{"compound": "bixbyite yttrium oxide", "system": "N substituting for O (NO)", "method": "PBE0", "ε(+4/+2) − E_v [eV]": 1.65, "ε(+2/0) − E_v [eV]": 2.15, "ε(0/−1) − E_v [eV]": 2.83}
{"compound": "triclinic Al11O15N", "space_group": "P1", "system": "S substituting for N (SN)", "method": "hybrid DFT (HSE06)", "remark": "further charges may be stable", "ε(+1/0) − E_v [eV]": 5.00, "E_c − ε(+1/0) [eV]": 0.96}
{"compound": "orthorhombic calcium diselenite (CaSe2O5)", "space_group": "Pbca", "system": "Ca vacancy (VCa)", "method": "hybrid DFT (HSE06)", "ε(0/−2) − E_v [eV]": 1.44, "E_c − ε(0/−2) [eV]": 3.46}
{"compound": "monoclinic calcium titanium oxide Ca2Ti3O8", "space_group": "C2/m", "system": "Ti on the Ca site (TiCa)", "method": "DD-RSH-CAM", "remark": "further charges may be stable", "ε(+3/+2) − E_v [eV]": 1.76, "E_c − ε(+3/+2) [eV]": 4.09, "ε(+2/+1) − E_v [eV]": 4.65}
{"compound": "luzonite-type InGa3P4", "system": "P vacancy (VP)", "method": "hybrid DFT (HSE06)", "remark": "further charges may be stable", "ε(+3/+1) − E_v [eV]": 0.13, "E_c − ε(+3/+1) [eV]": 1.92, "ε(+1/0) − E_v [eV]": 1.14, "E_c − ε(+1/0) [eV]": 0.90, "ε(0/−1) − E_v [eV]": 1.25, "E_c − ε(0/−1) [eV]": 0.79}
{"compound": "8H-zinc sulfide", "system": "S on the Zn site (SZn), 2b site (1/3, 2/3, 0.75)", "method": "DD-RSH-CAM", "ε(+2/+1) − E_v [eV]": 0.43, "E_c − ε(+2/+1) [eV]": 3.67, "ε(+1/0) − E_v [eV]": 1.10, "E_c − ε(+1/0) [eV]": 3.00, "ε(0/−1) − E_v [eV]": 2.62, "E_c − ε(0/−1) [eV]": 1.48}
{"compound": "K3Ag3As2", "space_group": "R-3m", "system": "interstitial Ag", "method": "hybrid DFT (HSE06)", "ε(+1/0) − E_v [eV]": 1.61, "E_c − ε(+1/0) [eV]": 0.03}
{"compound": "rhombohedral potassium platinum sulfide KPt2S3", "space_group": "R-3m", "system": "Cl substituting for S (ClS)", "method": "DD-RSH-CAM", "ε(+1/0) − E_v [eV]": 1.32, "E_c − ε(+1/0) [eV]": 1.18, "ε(0/−1) − E_v [eV]": 2.04, "E_c − ε(0/−1) [eV]": 0.46}
{"compound": "monoclinic gallium tin sulfide Ga4SnS7", "space_group": "Pc", "system": "H interstitial (H_{i})", "method": "hybrid DFT (HSE06)", "ε(+1/−1) − E_v [eV]": 2.09, "E_c − ε(+1/−1) [eV]": 1.15}
{"compound": "tetragonal bismuth aluminum selenide BiAl2Se4", "space_group": "P4/nnc", "system": "Br substituting for Se (BrSe)", "method": "DD-RSH-CAM", "ε(+1/−1) − E_v [eV]": 2.47, "E_c − ε(+1/−1) [eV]": 0.83}
{"compound": "spinel zinc indate", "space_group": "Fd-3m", "system": "O vacancy (VO)", "method": "hybrid DFT (HSE06)", "remark": "further charges may be stable", "ε(+2/+1) − E_v [eV]": 2.31, "E_c − ε(+2/+1) [eV]": 0.64, "ε(+1/0) − E_v [eV]": 2.57, "E_c − ε(+1/0) [eV]": 0.38}
{"compound": "orthorhombic sodium monophosphide (NaP)", "space_group": "P212121", "system": "H interstitial (H_{i})", "method": "r2SCAN with HSE06 band edges", "ε(+1/−1) − E_v [eV]": 1.02, "E_c − ε(+1/−1) [eV]": 0.53}
{"compound": "Ag2BeGeSe4", "space_group": "I-4", "system": "Ge on Be's site", "method": "r2SCAN with HSE06 band edges", "remark": "further charges may be stable", "ε(+2/0) − E_v [eV]": 0.75, "E_c − ε(+2/0) [eV]": 0.95}
{"compound": "tetragonal lead tin telluride Pb3SnTe4", "space_group": "P4/mmm", "system": "Te vacancy (VTe), Wyckoff position 1d (0.5, 0.5, 0.5)", "method": "r2SCAN+rVV10 with HSE06 band edges", "remark": "further charges may be stable", "ε(+2/0) − E_v [eV]": 0.28, "E_c − ε(+2/0) [eV]": 0.37}
{"compound": "orthorhombic rubidium triiodide (RbI3)", "space_group": "Pnma", "system": "Rb vacancy (VRb)", "method": "r2SCAN+rVV10 with HSE06 band edges", "ε(0/−1) − E_v [eV]": 0.78, "E_c − ε(0/−1) [eV]": 1.80}
{"compound": "cubic lutetium oxide", "system": "H interstitial (H_{i})", "method": "r2SCAN with HSE06 band edges", "ε(+1/−1) − E_v [eV]": 3.24, "E_c − ε(+1/−1) [eV]": 2.11}
{"compound": "cubic AgIn5S8", "system": "S vacancy (VS), at (0.87, 0.87, 0.87) on a 16e lattice site", "method": "hybrid DFT (HSE06)", "remark": "further charges may be stable", "ε(+2/+1) − E_v [eV]": 0.90, "E_c − ε(+2/+1) [eV]": 0.05, "ε(+1/0) − E_v [eV]": 0.94, "E_c − ε(+1/0) [eV]": 0.01}
{"compound": "amorphous strontium-titanium-oxygen (20 at.% Sr, 20 at.% Ti and 60 at.% O)", "system": "N substituting for O (NO), site-averaged", "method": "DFT (r2SCAN)", "remark": "the same calculation in HSE06 failed its lab check; a learned potential made the glass", "ε(+1/0) − E_v [eV]": 1.68, "ε(0/−1) − E_v [eV]": 1.34, "ε(+1/−1) − E_v [eV]": 1.51}
{"compound": "monoclinic potassium copper telluride KCu3Te2", "space_group": "C2/m", "system": "Cu vacancy (VCu), on the 4i (0.09, 0, 0.41) site", "method": "hybrid DFT (HSE06)", "ε(0/−1) − E_v [eV]": 0.03, "E_c − ε(0/−1) [eV]": 1.33}
{"compound": "orthorhombic Ba2OSe", "space_group": "Pmn21", "system": "N substituting for O (NO)", "method": "hybrid DFT (HSE06)", "ε(+2/0) − E_v [eV]": 0.45, "E_c − ε(+2/0) [eV]": 2.45, "ε(0/−1) − E_v [eV]": 1.40, "E_c − ε(0/−1) [eV]": 1.50}
{"compound": "HfZrO4", "space_group": "Pc", "system": "interstitial O, an ordered alloy", "method": "hybrid DFT (HSE06)", "remark": "the host may rearrange around O_i(+2)", "ε(+2/0) − E_v [eV]": 0.94, "E_c − ε(+2/0) [eV]": 4.64}
{"compound": "monoclinic calcium hafnium zirconium oxide Ca2HfZrO6", "space_group": "P21/c", "system": "Er substituting for Ca (ErCa)", "method": "r2SCAN with HSE06 band edges", "remark": "further charges may be stable; 4f levels left out", "ε(+1/0) − E_v [eV]": 5.50, "E_c − ε(+1/0) [eV]": 0.35}
{"compound": "rhombohedral scandium carbodiimide (Sc2(CN2)3)", "space_group": "R-3c", "system": "Sc self-interstitial (Sc_{i})", "method": "r2SCAN with HSE06 band edges", "remark": "further charges may be stable", "ε(−1/−3) − E_v [eV]": 3.89, "E_c − ε(−1/−3) [eV]": 0.77}
{"compound": "monoclinic potassium aluminum arsenide K3Al2As3", "space_group": "P21/m", "system": "Ba substituting for K (BaK), at (0.95, 0.25, 0.58) on a 2e lattice site", "method": "r2SCAN+rVV10 with HSE06 band edges", "remark": "further charges may be stable", "ε(+1/0) − E_v [eV]": 1.97, "E_c − ε(+1/0) [eV]": 0.12}